DFT results

With r2SCAN+rVV10, we obtain for Au3NbTe4 [#3] a total magnetic moment of 0.00 μB per formula unit.